| crystal | space group | method | result |
|---|---|---|---|
| KZn(BH4)Cl2 | P2_1/m | r²SCAN+rVV10 | cell volume (18 atoms) 293.0 Å³ |
| C10H8O8Zn | C2/c | r²SCAN+rVV10 | unit-cell volume (Z = 4) 1021 Å³ |
| Mn4O5(OH)3 | P1 | r²SCAN+U | unit cell volume (Z = 1) 127.8 Å³ |
| HfCrP | Pnma | r2SCAN meta-GGA | unit cell volume (12 atoms) 178.1 Å³ |
| LiSn2As3 | Cc | r²SCAN+rVV10 | conventional cell volume (24 atoms) 634.3 Å³ |
| Fe7Pd | Pmmm | DFT (PBEsol) | cell volume 93.61 Å³; number of formula units Z 1; volume per atom 11.70 Å³ |
| Fe4SiBi2 | I4/mcm | r2SCAN meta-GGA | unit cell volume 476.3 Å³; number of atoms in the cell 28 |
| V7(PO4)6 | P-1 | r2SCAN meta-GGA | volume of the conventional unit cell 411.4 Å³; number of atoms in the cell 37 |